According to r2SCAN+rVV10 on a learned potential's paths, Zn migration by the interstitial mechanism in Ba2ZnSb2 in Ibam (charge: 2, path: the easiest that leads in all three directions) has a migration barrier in all three directions of 1.37 eV.